Q: What does GGA-PBE give for O5 Ta1 V1 (#107)?
A: The volume of the unit cell (14 atoms) is 240.4 Å³.

Task: estimate the r2SCAN+rVV10 result for Cd4 S3 Se1 (#215).
Answer: unit cell volume 206.7 Å³ and number of formula units Z 1

Task: estimate the r²SCAN result for Hg1 Li2 S2 Sn1 Te2 (#42).
Answer: volume of the unit cell (32 atoms) 881.2 Å³ and volume per atom 27.54 Å³

Task: estimate the r²SCAN result for Al2 Ta1 (#180).
Answer: cell volume 149.4 Å³, number of formula units Z 3 and volume per atom 16.60 Å³

Task: estimate the r2SCAN-L result for Ge3 Ru2 (#116).
Answer: cell volume (Z = 4) 310.2 Å³

Q: What does MACE-MPA-0 (machine-learned potential) give for fluorite-type GeO2?
A: The unit cell volume is 111.9 Å³ and the number of atoms in the cell is 12.

Q: What does r2SCAN+U give for Co1 O4 Sb1 (#113)?
A: The conventional cell volume is 260.4 Å³ and the number of atoms in the cell is 24.

Task: estimate the PET-OMAD-S (machine-learned potential) result for Ag1 La2 Si2 (#12).
Answer: unit cell volume 461.2 Å³, number of atoms in the cell 20 and volume per atom 23.06 Å³

Task: estimate the GGA-PBEsol result for Au3 Ge4 Pd1 Sr2 (#21).
Answer: unit cell volume (20 atoms) 411.2 Å³

Task: estimate the r2SCAN+rVV10 result for Ag3 Cl6 I2 Pu1 (#12).
Answer: unit cell volume 661.0 Å³ and number of atoms in the cell 24

Q: What does optPBE-vdW give for Li4CuAsBrCl (Imm2)?
A: The conventional cell volume is 359.2 Å³, the number of formula units Z is 2 and the volume per atom is 22.45 Å³.

Q: What does GGA-PBE give for Mn1 N3 Sm2 (#71)?
A: The unit cell volume (12 atoms) is 164.5 Å³.